[r²SCAN] NiGa2 [Fm-3m]: net magnetization = 0.00 μ_B/atom
[r²SCAN] NiGa [P6/mmm]: intraband plasma frequency = 5.61 eV, rms Fermi velocity ⟨v_F²⟩^(1/2) = 6.82 ×10⁵ m/s, electrical resistivity times electron MFP = 11.7 ×10⁻¹⁶ Ω m², minimum plasma frequency = 3.10 eV, maximum Drude plasma frequency = 8.67 eV, ρ0λ along the best axis = 5.25 ×10⁻¹⁶ Ω m²